DFT results

According to SCAN, HfIr (P4/mmm) has a volume of the conventional unit cell of 33.33 Å³, a number of formula units Z of 1 and a volume per atom of 16.67 Å³.

According to r²SCAN+U, Mn3Fe2F12 (P2) has a cell volume V of 213.7 Å³ and a number of formula units Z of 1.

At the BEEF-vdW level, YPt2Li (I4/mmm) shows a volume of the conventional unit cell (8 atoms) of 146.2 Å³ and a volume per atom of 18.28 Å³.

At the DFT-PBEsol level, TiIrZnAl (F-43m) shows a conventional cell volume (Z = 4) of 226.1 Å³.